Task: estimate the r2SCAN meta-GGA result for CsMn2SbBr2 [#62].
Answer: cell volume V (24 atoms) 848.4 Å³

Q: What does DFT (PBEsol) give for La2ScAlO6 [#225]?
A: The volume of the conventional unit cell (Z = 4) is 471.6 Å³.

Q: What does r²SCAN+D3(BJ) give for ZnLa2VO6 [#148]?
A: The unit-cell volume (hexagonal axes) is 357.3 Å³ and the number of atoms in the cell is 30.

Task: estimate the HSE06 hybrid DFT result for Cu2Al2SeS3 [#5].
Answer: conventional cell volume 311.0 Å³ and number of formula units Z 2

Q: What does r²SCAN-L give for Pd2MnGa [#225]?
A: The unit cell volume is 236.5 Å³ and the number of atoms in the cell is 16.

Task: estimate the r2SCAN meta-GGA result for CaMgSi [Pnma].
Answer: cell volume V 273.6 Å³, number of atoms in the cell 12 and volume per atom 22.80 Å³

Task: estimate the HSE06 hybrid DFT result for Fe4HfSi3 [#123].
Answer: unit cell volume 89.84 Å³, number of formula units Z 1 and volume per atom 11.23 Å³

Task: estimate the r2SCAN meta-GGA result for SrBiI [#129].
Answer: conventional cell volume (6 atoms) 215.9 Å³

Q: What does vdW-DF-cx give for ordered AlAs0.5Sb0.5 [#115]?
A: The cell volume V is 106.0 Å³, the number of atoms in the cell is 4 and the volume per atom is 26.49 Å³.

Task: estimate the vdW-DF-cx result for Mn2FeZn [#123].
Answer: unit cell volume (4 atoms) 46.69 Å³ and volume per atom 11.67 Å³

Q: What does r2SCAN meta-GGA give for V4InC2As [#187]?
A: The unit cell volume is 100.1 Å³ and the number of formula units Z is 1.

Q: What does r2SCAN meta-GGA give for Na3VO4 [#31]?
A: The unit cell volume (16 atoms) is 235.0 Å³ and the volume per atom is 14.69 Å³.

Task: estimate the HSE06 hybrid DFT result for CuHf3V8O24 [P-1].
Answer: unit cell volume (Z = 1) 475.9 Å³ and volume per atom 13.22 Å³

Q: What does r²SCAN+D3(BJ) give for AlGaN2 [Cmmm]?
A: The unit cell volume (16 atoms) is 180.5 Å³ and the volume per atom is 11.28 Å³.

Task: estimate the r2SCAN meta-GGA result for CaMgCu10 [Pmmm].
Answer: cell volume V (12 atoms) 169.7 Å³

Q: What does r2SCAN meta-GGA give for HfZrZn2In [#38]?
A: The cell volume (10 atoms) is 186.0 Å³.